DFT results

hafnium nickel nitride HfNi$_{2}$N (space group #14); r2SCAN (remark: the magnetic order is undecided); magnetic moment: 1.02 μB per formula unit
KHgBi (space group P3m1); r²SCAN+rVV10; magnetic moment: 0.00 μB per formula unit
hafnium zirconium vanadium nitride HfZr$_{2}$VN$_{4}$ (space group #12); SCAN (remark: another spin order may be lower); magnetic moment: 1.72 μB per formula unit
Hf3MnCo8 (space group R3m); r2SCAN; magnetic moment: 13.40 μB per formula unit